DFT results

compound & symmetry & system & theory & remark & result \\
\hline
CuAl2O4 & Fd-3m & -1% uniaxial strain along [001] & CHGNet 0.3.0 (machine-learned potential) & - & energy relative to the unstrained cell 0.238 meV/atom; uniaxial stress, positive in tension -0.648 GPa \\
KAgBe$_2$F$_6$ & No. 15 & - & r2SCAN shifted to the HSE06 gap & - & refractive index at 589 nm (along a) 1.44; refractive index at 589 nm (along b) 1.45; refractive index at 589 nm (along c) 1.46 \\
3R-WSe2 & R3m & interstitial W & r2SCAN+rVV10 with HSE06 band edges & further charges may be stable & emission width at 300 K (hole capture at charge 0) 0.20 eV \\
Mg$_2$PdIn(1 0 2) slab & No. 123 & top layer Mg, then PdIn & DFT-r2SCAN & - & outer atoms move out from slab middle (Mg) 0.15 Å \\
tetradymite-type Sb$_2$SeTe$_2$ & No. 166 & +6.75% shear strain between [1-100] and [0001] & DFT (LDA) & - & lowest optical phonon at the zone centre (negative if imaginary) 46.06 cm⁻¹ \\
Sr8Ag3Au2 & Cmmm & - & DFT-r2SCAN & - & electrons per atom (filled shells, Ag 4d) 9.9; band centre from the Fermi level (filled shells, Ag 4d) -5.09 eV; electrons per atom (filled shells, Au 5d) 9.9; band centre from the Fermi level (filled shells, Au 5d) -4.77 eV \\
MoFeRuZn & No. 216 & - & DFT-r2SCAN & - & nearest neighbours (Fe–Zn) 2.61 Å; nearest neighbours (Mo–Fe) 2.61 Å; nearest neighbours (Mo–Ru) 2.61 Å \\
NaTlWCl$_6$ & No. 163 & - & r2SCAN+U+rVV10 & - & net moment 0.00 μB per atom \\
Fr$_2$Mn$_3$Cl$_8$ & No. 12 & - & r2SCAN+U+rVV10 & - & distance to the next valence band of its spin 0.08 eV \\
K6Si2O7 & P21/c & self-trapped hole & DFT-r2SCAN & - & trapping energy 0.83 eV; level above valence band 2.04 eV; distortion energy 1.21 eV \\
Cu$_2$Au$_8$Sn & No. 65 & - & DFT-r2SCAN & - & nearest neighbours (Cu–Cu) 2.47 Å; nearest neighbours (Cu–Au) 2.56 Å; nearest neighbours (Au–Au) 2.74 Å; nearest neighbours (Au–Sn) 2.77 Å \\
AgB$_2$S$_4$O$_{16}$ & No. 2 & - & DFT-r2SCAN & - & vibrational free energy (50 K) 106 meV/atom; vibrational free energy (100 K) 104 meV/atom; vibrational free energy (200 K) 96 meV/atom; vibrational free energy (298 K) 82 meV/atom; vibrational free energy (600 K) 12 meV/atom; vibrational free energy (1000 K) -129 meV/atom \\
K$_2$BaNpTe$_4$ & No. 10 & - & r2SCAN+rVV10 & - & sizes of spin moments (with spin-orbit coupling, Np) 3.13 μB \\
CaLaPt10Sb2 & R-3 & - & DFT-r2SCAN & - & electrons per atom (filled shells, La 5d) 2.1; band centre from the Fermi level (filled shells, La 5d) -3.42 eV; electrons per atom (filled shells, La 4f) 0.2; band centre from the Fermi level (filled shells, La 4f) -2.12 eV; electrons per atom (filled shells, Pt 5d) 9.0; band centre from the Fermi level (filled shells, Pt 5d) -3.22 eV \\
BaCe$_2$ZnS$_5$ & No. 140 & - & DFT-r2SCAN & without LO-TO splitting & top optical phonon 373 cm⁻¹ \\
Li4Ba3Sb4 & Immm & holes & HSE06 + spin-orbit coupling & - & highest power factor over relaxation time (with a coefficient of at least 100 microvolt per K, 300 K) 7.1 ×10¹⁰ W/(m K² s) \\
NH4V3O8 & P21/m & - & DFT-r2SCAN & - & r2SCAN gap without the coupling 2.30 eV \\
lanthanum(III) selenide & No. 62 & at 300 K & r2SCAN+rVV10 & - & lattice thermal conductivity 2.4 W/(m K); isotopically pure lattice thermal conductivity 2.5 W/(m K); lattice thermal conductivity in 100 nm grains 1.9 W/(m K); lattice thermal diffusivity 1.7 mm²/s; isochoric heat capacity 1.43 MJ/(m³ K); heat capacity weighted anharmonic linewidth percent of frequency 1.1 \\
In$_4$Ge$_4$O$_{13}$F & No. 44 & - & r2SCAN+rVV10 & - & calculated band gap 0.00 eV \\
HgZn$_3$S$_2$Te$_2$ & No. 156 & - & Stillinger-Weber (force field) & - & lowest optical phonon at the zone centre (negative if imaginary) 37.90 cm⁻¹ \\
Sc4GeAs2Se & P2/m & - & DFT-r2SCAN & - & mean Bader basin volume (Sc) 11.3 Å³; mean Bader basin volume (Ge) 30.5 Å³; mean Bader basin volume (As) 30.1 Å³; mean Bader basin volume (Se) 29.3 Å³ \\
F-43m LiZnP(110) on P-4m2 AlInP2(100) [zincblende (110)] & - & - & r2SCAN+rVV10 & - & work of separation 1.83 J/m²; shortest distance across 2.39 Å; interface dipole -0.949 eV \\
GaAl3N4 & Pm & C on N's site, site 1a at 0.39 0 1.0, in the growth that favours it most & r2SCAN with HSE06 band edges & - & formation energy with Fermi level at valence band top (charge 0) 3.49 eV; formation energy with Fermi level at valence band top (charge -1) 5.15 eV \\
InZrSe$_2$ & No. 164 & - & r2SCAN+rVV10 & - & field gradient Vzz (In) 3.84 ×10²¹ V/m²; field gradient's asymmetry (In) 0.00; quadrupole coupling size (In) 71.6 MHz; highest NQR line (In) 11.9 MHz; field gradient Vzz (Zr) -2.49 ×10²¹ V/m²; field gradient's asymmetry (Zr) 0.00 \\